DFT results

When the scandium zinc nitride Sc2ZnN in Cmcm is calculated with DFT-r2SCAN, the DOS at the Fermi level is 0.44 per eV per atom.
When Fe2RhPd2Pt in Pmc21 is calculated with DFT-r2SCAN, the DOS at the Fermi level is 0.48 per eV per atom.
We ran DFT-r2SCAN on ordered Hf2NiAs0.5P0.5 in Pm and found that its DOS at the Fermi level is 0.52 per eV per atom.
When CaRh3Si2 in Imma is calculated with DFT-r2SCAN, the DOS at the Fermi level is 0.34 per eV per atom.
When the terbium palladium phosphide Tb3Pd7P4 in C2/m is calculated with DFT-r2SCAN, the DOS at the Fermi level is 0.54 per eV per atom.
When Sr6Si5N2 in Pmmn is calculated with DFT-r2SCAN, the DOS at the Fermi level is 0.13 per eV per atom.
We ran DFT-r2SCAN on intermetallic Ti4PdZn5 in P4/mmm and found that its DOS at the Fermi level is 0.39 per eV per atom.
We ran DFT-r2SCAN on Sc4Co3Au in P4/mmm and found that its DOS at the Fermi level is 0.38 per eV per atom.
We ran DFT-r2SCAN on intermetallic Hf5Ru4Ir in P4/mmm and found that its DOS at the Fermi level is 0.30 per eV per atom.
When YAgAu2 in Fm-3m is calculated with DFT-r2SCAN, the DOS at the Fermi level is 0.49 per eV per atom.
When intermetallic BaPdAuIn in R3m is calculated with DFT-r2SCAN, the DOS at the Fermi level is 0.47 per eV per atom.
We ran DFT-r2SCAN on the calcium yttrium hafnium nitride CaY2HfN4 in P2/m and found that its DOS at the Fermi level is 0.008 per eV per atom.
When intermetallic NiZn2Al in Pmmn is calculated with DFT-r2SCAN, the DOS at the Fermi level is 0.28 per eV per atom.
When intermetallic NbRu6Al5 in Cmmm is calculated with DFT-r2SCAN, the DOS at the Fermi level is 0.69 per eV per atom.
When intermetallic Y5NiZn4 in P4/mmm is calculated with DFT-r2SCAN, the DOS at the Fermi level is 0.80 per eV per atom.
We ran DFT-r2SCAN on intermetallic SrIrPtAl5 in Imm2 and found that its DOS at the Fermi level is 0.39 per eV per atom.